First-principles data

formula & symmetry & system & theory & result & observed \\
\hline
Cs3MnH5 & I4/mcm & - & DFT (r2SCAN) & calculated density 3.49 g/cm^3; energy of cohesion 2.14 eV per atom & - \\
CaOsB & P63/mmc & - & DFT (r2SCAN) & net magnetic moment μ 0.0 Bohr magnetons per atom & - \\
BaNiP2 & Cmcm & - & hybrid DFT (HSE06) & theoretical lowest direct bandgap 1.46 eV & - \\
4H-SnS$_2$ & - & 2D sheet, 5L & PBE+D3(BJ) & energy of cleavage 0.3 J m⁻² & - \\
bcc Li & - & (111) biaxial strain, ε = -1.5% & DFT-PBE & product of resistivity and electron mean free path in the ab plane 9.242 10⁻¹⁶ Ω m²; product of resistivity and electron mean free path along the c direction 9.352 10⁻¹⁶ Ω m² & - \\
B3 BeTe & - & (001) biaxial strain, ε = -1.6% & HSEsol & theoretical bandgap 2.4 eV & unstrained BeTe (zinc blende, F-43m): band gap 2.8 eV (300 K, indirect, optical reflection) \\
lead titanium oxide PbTiO$_3$ & Amm2 & - & DFT-PBEsol & calculated density 8.134 g/cm^3; mean nearest-neighbour distance 1.985 Å; unit-cell edge length a 3.894 Å; lattice parameter b 5.588 Å; unit cell dimension c 5.687 Å; mean interatomic distance between lead and its 12 nearest neighbouring atoms 2.815 Å & PbTiO3 (P4mm): density 7.96 g/cm³ \\
barium bismuth indium sulfide Ba$_2$BiInS$_5$ & Cmc2$_1$ & - & DFT-PBE & calculated density 4.98 g/cm^3; ΔE vs. competing phases -14 meV/atom; energy of cohesion 3.93 eV per atom & density 5.118 g/cm³ (single crystal, 293 K, X-ray density, single-crystal X-ray diffraction) \\